Simulation summary

Crystal & Space group & Functional & Optical absorption coefficient for vertical transitions at a wavelength of 589 nm [per μm] & Theoretical maximum power conversion efficiency of a 0.5 μm thick solar cell from direct absorption [%] \\
\hline
KAg$_3$F$_4$ & Pm-3n & r2SCAN shifted to the HSE06 gap & 0.013 & 9.3 \\
CaMgSi & F-43m & r2SCAN shifted to the HSE06 gap & 21 & 16.1 \\
Na$_8$ZrP$_4$ & Fd-3m & r2SCAN shifted to the HSE06 gap & 0.00 & 11.5 \\